1. Zn5Se2Te3 (space group R3m): DFT (PBEsol) cell volume V (hexagonal axes, 30 atoms) 771.1 Å³, volume per atom 25.70 Å³
2. Na₂Zn₂(C₂O₄)₃·2H₂O (space group P2₁/c): r2SCAN+rVV10 cell volume V 605.9 Å³, number of formula units Z 2